V4SiC2 (space group Cmcm), (130) surface, ending in Si over V
functional: r2SCAN meta-GGA
γ_surf: 2.00 J/m^2

Ba2NiTe3O12(21-31) (space group R-3m)
functional: r²SCAN+U
remark: perhaps lowered by a distortion
γ_surf: 0.90 J/m^2

Rb11Hg(COS)(OCN)11(100) (space group P1)
functional: r2SCAN meta-GGA
γ_surf: 0.18 J/m^2

Sr3CoIrO6(01-12) (space group R-3c), a half layer of SrCo termination above O
functional: r2SCAN meta-GGA
γ_surf: 1.27 J/m^2

Ni9RuCu2(0001) (space group P-3m1)
functional: r2SCAN meta-GGA
γ_surf: 2.06 J/m^2

CoNiPt (space group Imm2), (013) surface
functional: r2SCAN meta-GGA
γ_surf: 1.94 J/m^2

rubidium ozonide(11-2) (space group P21/c)
functional: r2SCAN meta-GGA
remark: may be polar
γ_surf: 0.20 J/m^2

K2HgZn2SnTe6(001) (space group C2/c)
functional: r²SCAN+rVV10
γ_surf: 0.25 J/m^2

Rh3Ni4 (space group I4/mmm), (001) surface, 12.2 Å film
functional: SevenNet-l3i5 (machine-learned potential)
γ_surf: 1.84 J/m^2

BaHfAs2(11-20) (space group P63/mmc), thickness t = 6.0 Å
functional: r2SCAN meta-GGA
γ_surf: 0.92 J/m^2

Nb4Ru(310) (space group C2/m)
functional: r2SCAN meta-GGA
γ_surf: 2.59 J/m^2

Sr2GeS4(010) (space group Ama2)
functional: r2SCAN meta-GGA
γ_surf: 0.51 J/m^2

SrZnCr2O8 (space group R-3), (10-14) surface, ending in O over O, O, O and SrZnCr2
functional: r2SCAN meta-GGA
γ_surf: 0.26 J/m^2

CdGaSbS(11-20) (space group R3m)
functional: r2SCAN meta-GGA
γ_surf: 0.44 J/m^2

BaCu4P2(110) (space group C2/m), thickness t = 7.6 Å
functional: DFT-LDA
remark: doubtful: this method may have relaxed the cell to another structure than the given one
γ_surf: 1.26 J/m^2

VSb3O7(11-3) (space group P-1)
functional: DFT (PBEsol)
γ_surf: 0.41 J/m^2